Computed values

At the PET-OMat-S (machine-learned potential) level, IrSn2 intermetallic (space group Fm-3m) shows a unit cell volume of 266.1 Å³ and a number of formula units Z of 4.
According to EAM (force field), W3Ta8Mo intermetallic (space group Immm) has a unit cell volume of 411.7 Å³ and a number of formula units Z of 2.
According to PET-OMat-S (machine-learned potential), ordered Ta0.5Nb0.5O2 (space group Pmmm) has a unit cell volume (12 atoms) of 145.8 Å³ and a volume per atom of 12.15 Å³.
At the HSE06 hybrid DFT level, Sr3GeO5 (space group P-43m) shows a unit-cell volume (Z = 1) of 149.0 Å³.
According to HISS, Sc3Ru2Ga intermetallic (space group P4/mmm) has a volume of the unit cell (Z = 1) of 102.3 Å³.
At the MACE-MPA-0 (machine-learned potential) level, the calcium mercury oxide Ca2HgO3 (space group R-3m) shows a unit cell volume (hexagonal axes, Z = 3) of 295.7 Å³ and a volume per atom of 16.43 Å³.
According to vdW-DF3-opt2, CdI2-type GeI2 (space group P-3m1) has a cell volume of 105.7 Å³ and a number of atoms in the cell of 3.
At the DFT (PBEsol) level, HgZn4SSe4 (space group R3m) shows a unit cell volume (hexagonal axes) of 686.2 Å³, a number of formula units Z of 3 and a volume per atom of 22.87 Å³.